First-principles data

r2SCAN+U predicts that orthorhombic NiLiSbO₄ (Pmc2₁, orthorhombic) has a unit-cell volume (28 atoms) of 297.4 Å³.
r2SCAN gives La3CuGa3Ge2 (P-62m) a volume of the unit cell of 203.2 Å³ and a number of atoms in the cell of 9.
r2SCAN+U gives monoclinic MoZrI₂Cl₅ (Pc, monoclinic) a unit cell volume of 641.9 Å³ and a number of atoms in the cell of 18.
OFR2 gives Pd5Cd (P2/m) a unit-cell volume of 91.43 Å³ and a number of formula units Z of 1.
PET-MAD-S 1.6 (machine-learned potential) gives hexagonal PbCdPF (P6̄m2, hexagonal) a volume of the conventional unit cell (Z = 1) of 110.2 Å³.
PBEsol gives tetragonal Zn₂Ru₄ZrGe (P4/mmm, tetragonal) a unit cell volume (Z = 1) of 112.9 Å³.
r2SCAN predicts that tetragonal Zr₂SiO₆ (P4₂/mnm, tetragonal) has a volume of the conventional unit cell of 198.0 Å³ and a number of formula units Z of 2.
LAK gives BaPbZr2O6 (P4/mmm) a cell volume V (Z = 1) of 150.4 Å³.